Calculated properties

Sc4BBi2 (space group I4/mmm) by DFT (r2SCAN) -> convex hull distance ΔE_hull 7 meV/atom, cohesive energy (E_coh) 4.57 eV/atom, density of states at the Fermi level 0.69 per eV per atom, γ_band 11.34 mJ/(mol K²), ρ_calc 6.31 g/cm3, formation energy with SOC -0.708 eV/atom
Cr3GaC2 (space group P63/mmc), -0.5% uniaxial strain along [11-20] by PBEsol+DMFT -> γ 22.170 mJ/(mol K²)
elpasolite Cs2KAlF6 (space group Fm-3m) by PET-OMAD-S (machine-learned potential) -> lowest ω_opt(Γ) (< 0 if imaginary) 67.28 cm⁻¹, average linear thermal expansion coefficient at 300 K 28.07 ppm/°C, average Grüneisen parameter at 300 K 1.581, constant-pressure heat capacity at 300 K 227.1 J/(mol K), S at 298.15 K 312.8 J/(mol K)
Ca4RhGa (space group C2/c) by DFT (r2SCAN) -> convex hull distance ΔE_hull 29 meV/atom, cohesive energy (E_coh) 3.15 eV/atom, density of states at the Fermi level 0.37 per eV per atom, γ_band 5.28 mJ/(mol K²), ρ_calc 3.22 g/cm3